First-principles data

TiFe [Pm-3m]
functional: r2SCAN
phonon energy ħω below which 50% of the resistivity ρ(77 K) arises: 23 meV

NiSi2P3 [Imm2]
functional: r2SCAN
phonon energy ħω below which 50% of the resistivity ρ(77 K) arises: 11 meV

Ta5Sb4 [I4/m]
functional: r2SCAN
phonon energy ħω below which 50% of the resistivity ρ(77 K) arises: 11 meV

SrNi2P4 [Fddd]
functional: r2SCAN
phonon energy ħω below which 50% of the resistivity ρ(77 K) arises: 14 meV

ScPdSi [Pnma]
functional: r2SCAN
phonon energy ħω below which 50% of the resistivity ρ(77 K) arises: 12 meV

ZrCuSiP [P4/nmm]
functional: r2SCAN
phonon energy ħω below which 50% of the resistivity ρ(77 K) arises: 21 meV

ordered Hf0.5Zr0.5C [P4/mmm]
functional: PBEsol+SOC
phonon energy ħω below which 50% of the resistivity ρ(77 K) arises: 18 meV

Co2Al2Ge [P-3m1]
functional: r2SCAN
phonon energy ħω below which 50% of the resistivity ρ(77 K) arises: 20 meV

Sr4Pd5P5 [Cmcm]
functional: PBEsol
phonon energy ħω below which 50% of the resistivity ρ(77 K) arises: 14 meV

ThNi2H2 [P6/mmm]
functional: PBEsol+SOC
phonon energy ħω below which 50% of the resistivity ρ(77 K) arises: 9.8 meV

φ-AgIn2 [I4/mcm]
functional: r2SCAN
phonon energy ħω below which 50% of the resistivity ρ(77 K) arises: 6.0 meV

Sr3Ag2 [R-3]
functional: r2SCAN
phonon energy ħω below which 50% of the resistivity ρ(77 K) arises: 7.0 meV

ZrPd2Pt5 [I4/mmm]
functional: PBEsol+SOC
phonon energy ħω below which 50% of the resistivity ρ(77 K) arises: 13 meV

PrRh3C [Pm-3m]
functional: r2SCAN
phonon energy ħω below which 50% of the resistivity ρ(77 K) arises: 13 meV

LaAuIn [P-62m]
functional: PBEsol+SOC
phonon energy ħω below which 50% of the resistivity ρ(77 K) arises: 8.9 meV

BaAl2 [Fd-3m]
functional: r2SCAN
phonon energy ħω below which 50% of the resistivity ρ(77 K) arises: 12 meV